Computed values

Formula  Space group  Case  Functional  Remark  Result
RbBaPS4  Pnma  -  r2SCAN+rVV10  -  elastic constant (C44) 14.6 GPa; elastic constant (C55) 14.6 GPa; elastic constant (C66) 7.0 GPa
MgIn4SnS8  R3m  absolute temperature 300 K  DFT-r2SCAN  metallic, and in good metals electrons carry most of the heat; the lattice part leaves out scattering by electrons, so may be too high  lattice thermal conductivity 2.4 W/(m K); isotopically pure lattice thermal conductivity 2.4 W/(m K); lattice thermal conductivity in 100 nm grains 1.4 W/(m K); lattice thermal diffusivity 1.5 mm²/s; isochoric heat capacity 1.62 MJ/(m³ K); heat capacity weighted anharmonic linewidth percent of frequency 3.9
Sr2AlGeP  P21/m  Ni on Al's site  r2SCAN+rVV10 with HSE06 band edges  -  zero phonon line (hole capture at charge -1) 0.36 eV; relaxation energy (hole capture at charge -1) 0.17 eV; mean phonon energy (hole capture at charge -1) 24 meV; lower bound on the Huang Rhys factor (hole capture at charge -1) 7.0; classical barrier to nonradiative capture (hole capture at charge -1) 0.06 eV
hexagonal tantalum disulfide (0001) on an orthorhombic zinc monoantimonide (001) substrate  -  -  r2SCAN+rVV10  this method failed a lab check: work of separation  work of separation 0.49 J/m²
GaVO4  I-4  -  DFT-r2SCAN  -  shear modulus 10 GPa; Young's modulus 22 GPa
Bi3InIr4O14  R-3m  -  DFT-r2SCAN  -  shear modulus 95 GPa; Young's modulus 247 GPa
Nd2Br3  C2/m  -  r2SCAN+rVV10  4f levels left out  energy above hull 0.0 meV/atom; density 5.49 g/cm³
ordered Hf0.75Zr0.25Al2  P3m1  -  DFT-r2SCAN  -  unscreened plasma energy of free electrons 2.23 eV; least unscreened plasma energy over polarisations 2.13 eV; lowest plasmon 17.04 eV; sunlight absorbed by an opaque piece 42 %; daylight through a 10 nm film 17 %; width of hyperbolic range 0.00 eV
MnFeGa(102) surface  P4/nmm  -  DFT-r2SCAN  -  surface energy 1.7 J/m²
Ca2ZnBiN  P4/mmm  -  DFT-r2SCAN  -  highest phonon frequency 467 cm-1; mean phonon frequency 184 cm-1; Debye temperature of the mean phonon frequency 353 K; widest phonon gap 0 cm-1; zero point energy 34.2 meV/atom; isochoric specific heat at 298 K 0.312 J/(g K)
rhombohedral indium monoselenide (0001) on an orthorhombic ScAlN2(010) [wurtzite (10-10)] substrate  -  -  r2SCAN+rVV10  -  work of separation 0.63 J/m²; shortest distance across 3.04 Å; interface dipole 0.62 eV
Gd3OsO7  Amm2  -  r2SCAN shifted to the HSE06 gap  -  refractive index at 589 nm (along a) 2.53; refractive index at 589 nm (along b) 2.29; refractive index at 589 nm (along c) 2.29
Cu3TaTe2Se2  Cmm2  -  r2SCAN+rVV10  -  volume 24 Å³ per atom
Zr2RuSi2  C2/m  -  DFT-r2SCAN  -  resistivity times mean free path along worst axis 33.1 ×10⁻¹⁶ Ω m²
Ti4Zn5  I4/mmm  -  DFT-r2SCAN  -  nearest neighbours (Ti–Zn) 2.76 Å
LiLuOSe  P4/nmm  -  DFT-r2SCAN  -  energy above hull 53 meV/atom; cohesive energy 5.40 eV/atom; density 7.09 g/cm³